Compound; Symmetry; System; Theory; Remark; Result
LiPuBi intermetallic; #194; -; DFT (r2SCAN); -; computed Eg (insulating spin channel) 0.28 eV
Tl2Zr(BO3)2; #166; -; r2SCAN+rVV10; -; "E_above_hull 0.0 meV/atom; cohesive energy 6.15 eV/atom; mass density 6.68 g/cm3; SOC-corrected formation energy -2.447 eV/atom"
Mg5SeS4; I4/mmm; (112) surface, ending in MgSe over MgS, from the bulk band edges; hybrid DFT (HSE06); -; surface ionization energy 5.9 eV
Cs2Te4O9; I-42d; -; an optimally tuned hybrid (PBE-based); -; "tuned short-range Fock exchange fraction α 24.2 %; Wannier spread Ω of the orbital used for tuning 1.00 Å²"
amorphous Cu63N16Ti14Ni7; -; -; DFT (r2SCAN); "a learned potential made the glass; the alloy has partly unmixed; some cells are partly ordered; this method failed its lab check"; "κe + κph at 300 K 6.47 W/mK; 300 K electronic heat conductivity λe 5.74 W/mK; lattice thermal conductivity κL at 300 K 0.73 W/mK"
Ni3Te4; C2/m; -; DFT (r2SCAN); -; mean first-shell distance ⟨R⟩ for the Ni site 2.816 angstrom
alpha-Cr; -; spin-unpolarized; DFT (r2SCAN); -; formation enthalpy 0.3 eV/atom
rock-salt PrN; #225; -; r2SCAN with spin–orbit coupling; The undoped crystal's own electrons and holes change the coefficient by 10 μV/K or more up to 10¹⁹ per cm³ at 300 K, up to 10²⁰ at 600 K and up to 10²⁰ at 900 K, and the second set's often at heavier doping and lower temperature too. Those values, of which some even have their sign reversed, hang on the gap, and on giving electrons and holes the same relaxation time. r2SCAN usually makes a gap too narrow. In the DFT code and without spin-orbit coupling, HSE06 gives these bands a gap of 0.54 eV; "intrinsic Seebeck coefficient at 300 K -76 μV K⁻¹; intrinsic Seebeck coefficient at 600 K -43 μV K⁻¹; intrinsic Seebeck coefficient at 900 K -26 μV K⁻¹"
RbTl2UCl6 (rubidium thallium uranium chloride); #146; -; r2SCAN+U; -; "per-atom electron population of the occupied U(5f) states 3.2; centre of gravity of the occupied U 5f states with respect to the top of the valence band -0.07 eV; per-atom electron population of the occupied Cl(3p) states 5.5; centre of gravity of the occupied Cl 3p states with respect to the top of the valence band -4.01 eV"
FrHoCdSe3 (francium holmium cadmium selenide); #63; -; r2SCAN+rVV10 shifted to the HSE06 gap; 4f levels left out; "energy at which direct absorption first reaches 1 per micrometre 3.08 eV; computed blueshift of the absorption onset from the bandgap 0.11 eV; energy at which direct absorption first reaches 10 per micrometre 3.62 eV; absorption coefficient at 589 nm from direct transitions 0.00 per μm; limiting efficiency of a 0.5-micrometre-thick solar cell based on the direct absorption spectrum 3.9 %"
InHf3N2 (indium hafnium nitride); #194; -; DFT (r2SCAN); -; "plasma frequency 2.96 eV; r.m.s. Fermi speed 3.61 ×10⁵ m/s; ρ·λ 21.8 ×10⁻¹⁶ Ω m²; smallest intraband plasma frequency 2.78 eV; largest principal value of ωp 3.05 eV; figure of merit ρλ along the optimal transport axis 20.5 ×10⁻¹⁶ Ω m²"
Ag(111) [Fm-3m] grown on Pd16S7(110) [I-43m]; -; -; r2SCAN+rVV10; -; "interfacial work of separation 2.26 J m⁻²; minimum atom–atom distance between film and substrate 2.59 angstrom"
Rb2CrCl2F4; #139; -; r2SCAN+U; -; valence-band separation Ev1 − Ev2 within the VBM spin channel 0.00 eV
WMo2Te2Se4; #156; missing Te atom, 1a position (0, 0, 0.58), optimal growth conditions for forming this defect; r2SCAN+rVV10 with HSE06 band edges; further charges may be stable; "formation energy E_f of the defect with charge +1 for a Fermi level at the top of the valence band 1.63 eV; formation energy E_f of the defect with charge 0 for a Fermi level at the top of the valence band 1.48 eV"
SrRu2P2 (strontium ruthenium phosphide); #139; (103) surface, top layer Ru, then P; DFT (r2SCAN); -; work function φ 3.8 eV
Ba4InSbO8; #65; T = 600 K; DFT (r2SCAN); -; "wavenumber below which vibrational modes carry 50% of the heat current 52 cm-1; wavenumber below which vibrational modes carry 90% of the heat current 247 cm-1"
Cd2PoSe; #115; -; r2SCAN+rVV10; -; "Cd-site Vzz -1.57 ×10²¹ V/m²; electric field gradient asymmetry η at the cadmium nucleus 0.63; Po-site Vzz 18.7 ×10²¹ V/m²; electric field gradient asymmetry η at the polonium nucleus 0.00; Se-site Vzz -5.99 ×10²¹ V/m²; electric field gradient asymmetry η at the selenium nucleus 0.00"
(001)-oriented Sc4TeS2 surface; #63; top layer half a plane of ScTe, then Sc; DFT (r2SCAN); -; "surface relaxation Δz of the outer Sc atoms (relative to the slab center, outward positive) -0.18 angstrom; surface relaxation Δz of the outer Te atoms (relative to the slab center, outward positive) -0.15 angstrom"
LaSe2 (lanthanum selenide); #129; holes; r2SCAN with spin–orbit coupling; The undoped crystal's own electrons and holes change the coefficient by 10 μV/K or more up to 10²⁰ per cm³ at 300 K, up to 10²¹ at 600 K and up to 10²¹ at 900 K, and the second set's often at heavier doping and lower temperature too. Those values hang on the overlap, and on giving electrons and holes the same relaxation time. r2SCAN can close a real gap; "Seebeck coefficient at 600 K and a carrier concentration of 1e+18 cm⁻³ 2 μV K⁻¹; Seebeck coefficient at 600 K and a carrier concentration of 1e+19 cm⁻³ 2 μV K⁻¹; Seebeck coefficient at 600 K and a carrier concentration of 1e+21 cm⁻³ 0 μV K⁻¹"
Bi2ScCrO6 (bismuth scandium chromium oxide); #14; -; r2SCAN+U; -; "average Bader volume of Bi 16.8 Å³; average Bader volume of Sc 8.1 Å³; average Bader volume of Cr 7.7 Å³; average Bader volume of O 12.4 Å³"
Zn2Sn2Sb3P; #5; holes; HSE06 with spin–orbit coupling; -; "(PF/τ)_max (300 K, abs(S) ≥ 100 μV/K) 3.1 ×10¹⁰ W/(m K² s); (PF/τ)_max (600 K, abs(S) ≥ 100 μV/K) 15 ×10¹⁰ W/(m K² s); (PF/τ)_max (900 K, abs(S) ≥ 100 μV/K) 35 ×10¹⁰ W/(m K² s)"
BaPd2Au10; Fmmm; -; DFT (r2SCAN); -; "abs(CQ) for Pd 91.0 MHz; highest-frequency Pd NQR line 25.2 MHz"
Ni3As2Se2; #12; -; DFT (r2SCAN); -; "As-site Vzz 7.66 ×10²¹ V/m²; electric field gradient asymmetry η at the arsenic nucleus 0.60; abs(CQ) for As 57.6 MHz; highest-frequency As NQR line 30.5 MHz; Se-site Vzz -15.0 ×10²¹ V/m²; electric field gradient asymmetry η at the selenium nucleus 0.37"
K2NiCl6 (potassium nickel chloride); #225; -; r2SCAN+U+rVV10; -; "E_above_hull 72 meV/atom; mass density 2.75 g/cm3"
Ca2EuTaO6 (calcium europium tantalum oxide); #7; -; DFT (r2SCAN); -; "Ta-site Vzz -7.43 ×10²¹ V/m²; electric field gradient asymmetry η at the tantalum nucleus 0.95; abs(CQ) for Ta 569 MHz; highest-frequency Ta NQR line 110 MHz"
Ta2MnIn; P4/mmm; -; AM05; -; formation enthalpy 0.0 eV/atom
IrAsS; #29; -; hybrid DFT (HSE06); -; computed smallest direct gap 3.041 eV
ZnO2 (zinc oxide); #205; -; DFT (r2SCAN); -; me* 1.90 m_0
ordered Si0.75Ge0.25O2; #1; -; DFT (PBEsol); -; formation enthalpy -2.5 eV/atom
BiMg2O2(PO4); #62; -; DFT (r2SCAN); -; "Bi-site Vzz -43.0 ×10²¹ V/m²; electric field gradient asymmetry η at the bismuth nucleus 0.18; abs(CQ) for Bi 439 MHz; highest-frequency Bi NQR line 73.0 MHz; P-site Vzz -0.94 ×10²¹ V/m²; electric field gradient asymmetry η at the phosphorus nucleus 0.06"
BaSr2TiSn2O9; #156; -; rigid-ion Morse (force field); -; softest optical mode frequency at q = 0 (negative if unstable) 104.7 cm-1
LaMgZn2In; I-4m2; -; DFT (r2SCAN); -; electrical resistivity at 300 K 22 μΩ-cm